Formula, Space group, Theory, Bulk modulus B [GPa]
Ca6Ag2N, P2_1/c, r²SCAN, 31
BaPr2CoS5, I4/mcm, r²SCAN, 66
Sr10MnRu4O20, I4/m, r²SCAN, 138
RbNd2CuS4, Cmcm, r²SCAN, 53
Ag2SnAsTe4, P2/m, r²SCAN+rVV10, 62
La2YSbO7, Imma, r²SCAN, 156
HfGeSi2O8, Pm, MACE-MPA-0 (machine-learned potential), 239
BaSn2Bi, Cm, r²SCAN+rVV10, 34
Y6Zn2S3, C2/m, r²SCAN, 67
Y6MoO12, R-3, r²SCAN, 155
KAuS, Cmcm, r²SCAN+rVV10, 22
GdNiGe, Pnma, r²SCAN, 105
Hg2GeSe4, I-4, r²SCAN+rVV10, 39
Ni8Pt2Si, C2/m, r²SCAN, 229
Zr6ON5, C2/m, r²SCAN, 248
Ti3RuSe6, R-3, r²SCAN, 68
Ta6InSb, Pm-3, r²SCAN, 190
Zr2Ta2Ru, I4/mmm, r²SCAN, 162
La3YAu4Pb4, C2/m, PET-OMat-S (machine-learned potential), 58
arsenic pentasulfide (As2S5), C2/c, r²SCAN+rVV10, 16
Gd3InO6, R-3, r²SCAN, 147
spinel zinc indate, -, r²SCAN+rVV10, 161
Y2RuRhZn, Imm2, r²SCAN, 111
CaMnPdGe2, I-4m2, r²SCAN, 86
Sc6GeP2Se3, C2/m, r²SCAN, 90
YWN3, Pm, PET-MAD-S 1.6 (machine-learned potential), 118
SrMoAsO2, P4/mmm, PET-OMAD-S (machine-learned potential), 140
Bi16Mg7InO48, Fmmm, r²SCAN, 143
K3LiPb3O8, R-3m, r²SCAN, 71
Li3VO4·8H2O, P1, r²SCAN+rVV10, 43
K2SeCl4, I4/mmm, SevenNet-l3i5 (machine-learned potential), 10
SrAl7, Fm-3m, r²SCAN, 62